Computed values

Ga2HgTeS3 (P1) by r2SCAN + SOC → valence-band spin-splitting energy 8 meV, linear-in-k valence-band spin-splitting parameter 0.37 eV Å, SOC-induced conduction-band spin splitting 7 meV, conduction-band spin-splitting coefficient α 0.41 eV Å
C12H10N4 (P21/c) by r2SCAN + SOC → valence-band spin-splitting energy 0.00 meV, linear-in-k valence-band spin-splitting parameter 0.00 eV Å, SOC-induced conduction-band spin splitting 0.00 meV, conduction-band spin-splitting coefficient α 0.00 eV Å
NbULiO6 (P21/c) by r2SCAN + SOC → valence-band spin-splitting energy 0.00 meV, linear-in-k valence-band spin-splitting parameter 0.00 eV Å, SOC-induced conduction-band spin splitting 0.00 meV, conduction-band spin-splitting coefficient α 0.00 eV Å
C11H11BrS3Si (P-1) by r2SCAN + SOC → valence-band spin-splitting energy 0.00 meV, linear-in-k valence-band spin-splitting parameter 0.00 eV Å, SOC-induced conduction-band spin splitting 0.00 meV, conduction-band spin-splitting coefficient α 0.00 eV Å
AlTaO4 (I41md) by r2SCAN + SOC → valence-band spin-splitting energy 0.00 meV, SOC-induced conduction-band spin splitting 37 meV, conduction-band spin-splitting coefficient α 0.27 eV Å
K5AsS4Br2 (Amm2) by r2SCAN + SOC → valence-band spin-splitting energy 4 meV, SOC-induced conduction-band spin splitting 0.00 meV
MgLiSeI (R3m) by r2SCAN + SOC → valence-band spin-splitting energy 0.00 meV, SOC-induced conduction-band spin splitting 0.00 meV
Sc2Br3 (C2/m) by r2SCAN + SOC → valence-band spin-splitting energy 0.00 meV, linear-in-k valence-band spin-splitting parameter 0.00 eV Å, SOC-induced conduction-band spin splitting 0.00 meV, conduction-band spin-splitting coefficient α 0.00 eV Å
Li2CrO4·2H2O (P212121) by r2SCAN + SOC → valence-band spin-splitting energy 8 meV, SOC-induced conduction-band spin splitting 1 meV
C15H14N4O (P-1) by r2SCAN + SOC → valence-band spin-splitting energy 0.00 meV, linear-in-k valence-band spin-splitting parameter 0.00 eV Å, SOC-induced conduction-band spin splitting 0.00 meV, conduction-band spin-splitting coefficient α 0.00 eV Å
Sr4GeBr4 (C2/m) by r2SCAN + SOC → valence-band spin-splitting energy 0.00 meV, linear-in-k valence-band spin-splitting parameter 0.00 eV Å, SOC-induced conduction-band spin splitting 0.00 meV, conduction-band spin-splitting coefficient α 0.00 eV Å
GaKSiO4 (P31c) by r2SCAN + SOC → valence-band spin-splitting energy 0.00 meV, SOC-induced conduction-band spin splitting 0.00 meV
Hg2CaBaF8 (I-4m2) by r2SCAN + SOC → valence-band spin-splitting energy 8 meV, linear-in-k valence-band spin-splitting parameter 0.07 eV Å, SOC-induced conduction-band spin splitting 0.00 meV
K6Ti2O7 (P21/c) by r2SCAN + SOC → valence-band spin-splitting energy 0.00 meV, linear-in-k valence-band spin-splitting parameter 0.00 eV Å, SOC-induced conduction-band spin splitting 0.00 meV, conduction-band spin-splitting coefficient α 0.00 eV Å
YPbRbCl6 (P-31c) by r2SCAN + SOC → valence-band spin-splitting energy 0.00 meV, linear-in-k valence-band spin-splitting parameter 0.00 eV Å, SOC-induced conduction-band spin splitting 0.00 meV, conduction-band spin-splitting coefficient α 0.00 eV Å
Sn2Se3 (Cc) by r2SCAN + SOC → valence-band spin-splitting energy 36 meV, SOC-induced conduction-band spin splitting 6 meV
C10H6Ag2N10O6 (C2/c) by r2SCAN + SOC → valence-band spin-splitting energy 0.00 meV, linear-in-k valence-band spin-splitting parameter 0.00 eV Å, SOC-induced conduction-band spin splitting 0.00 meV, conduction-band spin-splitting coefficient α 0.00 eV Å
Cs2SrSe2O6 (R-3m) by r2SCAN + SOC → valence-band spin-splitting energy 0.00 meV, linear-in-k valence-band spin-splitting parameter 0.00 eV Å, SOC-induced conduction-band spin splitting 0.00 meV, conduction-band spin-splitting coefficient α 0.00 eV Å
ScLa3Se6 (Pnnm) by r2SCAN + SOC → valence-band spin-splitting energy 0.00 meV, linear-in-k valence-band spin-splitting parameter 0.00 eV Å, SOC-induced conduction-band spin splitting 0.00 meV, conduction-band spin-splitting coefficient α 0.00 eV Å
Ba2InTaO6 (Fm-3m) by r2SCAN + SOC → valence-band spin-splitting energy 0.00 meV, linear-in-k valence-band spin-splitting parameter 0.00 eV Å, SOC-induced conduction-band spin splitting 0.00 meV, conduction-band spin-splitting coefficient α 0.00 eV Å
ammonium dithiocarbamate (NH4CH2NS2) (Cc) by r2SCAN + SOC → valence-band spin-splitting energy 3 meV, SOC-induced conduction-band spin splitting 0.00 meV
NaSi3BO8 (P-1) by r2SCAN + SOC → valence-band spin-splitting energy 0.00 meV, linear-in-k valence-band spin-splitting parameter 0.00 eV Å, SOC-induced conduction-band spin splitting 0.00 meV, conduction-band spin-splitting coefficient α 0.00 eV Å
Be8K6O11 (P-1) by r2SCAN + SOC → valence-band spin-splitting energy 0.00 meV, linear-in-k valence-band spin-splitting parameter 0.00 eV Å, SOC-induced conduction-band spin splitting 0.00 meV, conduction-band spin-splitting coefficient α 0.00 eV Å
C13H13BrF3NO5 (P-1) by r2SCAN + SOC → valence-band spin-splitting energy 0.00 meV, linear-in-k valence-band spin-splitting parameter 0.00 eV Å, SOC-induced conduction-band spin splitting 0.00 meV, conduction-band spin-splitting coefficient α 0.00 eV Å
C22H30N12O8Zn (P-1) by r2SCAN + SOC → valence-band spin-splitting energy 0.00 meV, linear-in-k valence-band spin-splitting parameter 0.00 eV Å, SOC-induced conduction-band spin splitting 0.00 meV, conduction-band spin-splitting coefficient α 0.00 eV Å
K2NaAlP2 (Ibam) by r2SCAN + SOC → valence-band spin-splitting energy 0.00 meV, linear-in-k valence-band spin-splitting parameter 0.00 eV Å, SOC-induced conduction-band spin splitting 0.00 meV, conduction-band spin-splitting coefficient α 0.00 eV Å
IrVSi (F-43m) by r2SCAN + SOC → valence-band spin-splitting energy 0.00 meV, SOC-induced conduction-band spin splitting 0.00 meV
calcium bromide iodide (CaIBr) (P21/m) by r2SCAN + SOC → valence-band spin-splitting energy 0.00 meV, linear-in-k valence-band spin-splitting parameter 0.00 eV Å, SOC-induced conduction-band spin splitting 0.00 meV, conduction-band spin-splitting coefficient α 0.00 eV Å
AgK3H4 (Imm2) by r2SCAN + SOC → valence-band spin-splitting energy 4 meV, SOC-induced conduction-band spin splitting 0.00 meV, conduction-band spin-splitting coefficient α 0.06 eV Å
GaInLa2O6 (P21/c) by r2SCAN + SOC → valence-band spin-splitting energy 0.00 meV, linear-in-k valence-band spin-splitting parameter 0.00 eV Å, SOC-induced conduction-band spin splitting 0.00 meV, conduction-band spin-splitting coefficient α 0.00 eV Å
CdBiBr (Cm) by r2SCAN + SOC → valence-band spin-splitting energy 33 meV, SOC-induced conduction-band spin splitting 370 meV
CH3O3PPb (R-3) by r2SCAN + SOC → valence-band spin-splitting energy 0.00 meV, linear-in-k valence-band spin-splitting parameter 0.00 eV Å, SOC-induced conduction-band spin splitting 0.00 meV, conduction-band spin-splitting coefficient α 0.00 eV Å